At the DFT (PBE) level, ZnSe (P63/mmc) shows a conventional cell volume of 78.19 Å³ and a number of atoms in the cell of 4.

According to optB86b-vdW, RbCsAg₃AuSb₂ (Cm) has a conventional cell volume (Z = 2) of 591.3 Å³.

According to HSE06 hybrid DFT, CrIr2 (C2/m) has a conventional cell volume (6 atoms) of 83.13 Å³ and a volume per atom of 13.86 Å³.

According to SCAN, tetragonal Na3SbS4 (P-421c) has a conventional cell volume of 367.0 Å³ and a number of formula units Z of 2.

At the TM level, ordered Zr₀.₅Ti₀.₅Ir₃ (Fm3̄m) shows a conventional cell volume (32 atoms) of 471.9 Å³.

At the DFT (PBEsol) level, ScHfFe₄ (F4̄3m) shows a conventional cell volume (Z = 4) of 326.0 Å³ and a volume per atom of 13.59 Å³.

At the HSE06 hybrid DFT level, Ti₄In₃ (P6/mmm) shows a conventional cell volume (Z = 1) of 132.1 Å³.

According to HSE06 hybrid DFT, MgLaNi₂P₂ (P3̄m1) has a conventional cell volume of 94.96 Å³ and a number of atoms in the cell of 6.